First-principles data

2D heterostructure PtO2/GaSe by r²SCAN+rVV10 with HSE06 band edges → conduction band offset ΔE_c (positive if lower in GaSe) -1.34 eV
Rh3Cu (P4/mmm) by GGA-PBEsol → mean density of states in a window of roughly ±0.2 eV centred on E_F 1.023 states/eV per atom, Fermi-surface average of v_F 3.849 10⁵ m/s, arithmetic mean of the Voigt and Reuss shear moduli 128.9 GPa, VRH-averaged elastic modulus E 330.6 GPa, C11 451.5 GPa, C12 130.4 GPa
orthorhombic Hg2 Mg1 Te3 (Imm2) by r²SCAN → crystal density 6.43 g/cm^3, energy above the lowest-energy combination of other phases 12 meV per atom, atomisation energy per atom 2.05 eV per atom
triclinic C18H32Cl2CoN12O4 (P-1) by HSE → calculated band gap 4.60 eV